Computed values

We ran r2SCAN+rVV10 with HSE06 band edges on Rh(001) on HfSiO4(100) (zircon structure) and found that its n-type barrier height is 3.01 eV.
When P-3m1 PtSe2(0001) deposited on Pnma SrIn2O4(100) is calculated with r2SCAN+rVV10 with HSE06 band edges (remark: this method failed a lab check: a barrier's change between two metals on one substrate), the n-type barrier height is 1.70 eV and the p-type barrier height is 1.79 eV.
We ran r2SCAN+rVV10 with HSE06 band edges on Cu(001) on ZnWO4(010) (wolframite structure) and found that its n-type barrier height is 0.564 eV.
We ran r2SCAN+rVV10 with HSE06 band edges on P63/mmc Hf(10-10) on P63mc GaN(10-10) (remark: this method failed a lab check: a barrier's change between two metals on one substrate) and found that its n-type barrier height is 1.08 eV and its p-type barrier height is 2.12 eV.
We ran r2SCAN+rVV10 with HSE06 band edges on Cmcm CaAg(010) deposited on C2/c Y2SiO5(11-1) (remark: this method failed a lab check: a barrier's change between two metals on one substrate) and found that its n-type barrier height is 1.28 eV and its p-type barrier height is 5.28 eV.
We ran r2SCAN+rVV10 with HSE06 band edges on Cmcm YSi(001) on Fm-3m K2Pt(110) (remark: this method failed a lab check: a barrier's change between two metals on one substrate) and found that its n-type barrier height is 0.349 eV and its p-type barrier height is 1.48 eV.
When P4/mmm CoPt(001) on I41/amd TiO2(112) is calculated with r2SCAN+rVV10 with HSE06 band edges (remark: this method failed a lab check: a barrier's change between two metals on one substrate), the n-type barrier height is 0.36 eV and the p-type barrier height is 3.23 eV.
When Pnnm CuSe2(010) deposited on P6_3mc CdSe(10-10) is calculated with r2SCAN+rVV10 with HSE06 band edges (remark: this method failed a lab check: a barrier's change between two metals on one substrate), the n-type barrier height is 0.61 eV and the p-type barrier height is 0.85 eV.
When Fd-3m HfW2(100) deposited on Fd-3m Si(100) is calculated with r2SCAN+rVV10 with HSE06 band edges (remark: this method failed a lab check: a barrier's change between two metals on one substrate), the n-type barrier height is 0.306 eV and the p-type barrier height is 0.810 eV.
When P4/mmm TiAl(110) deposited on Pa-3 RuS2(100) is calculated with r2SCAN+rVV10 with HSE06 band edges (remark: this method failed a lab check: a barrier's change between two metals on one substrate), the n-type barrier height is 0.17 eV and the p-type barrier height is 1.58 eV.
We ran r2SCAN+rVV10 with HSE06 band edges on Pm-3m FeRh(110) deposited on P-3m1 TiS2(0001) (remark: this method failed a lab check: a barrier's change between two metals on one substrate) and found that its n-type barrier height is 0.253 eV and its p-type barrier height is 0.361 eV.
We ran r2SCAN+rVV10 with HSE06 band edges on LaGaO3(120) covered by Pt(001) and found that its n-type barrier height is 3.38 eV.